First-principles data

ordered BeTe<sub>0.8</sub>S<sub>0.2</sub> in Cc, No. 9; a thermal average over PBEsol's bands (fitted to HSE06's, with spin-orbit coupling); holes' conductivity mass on HSE06's bands: 0.518 mₑ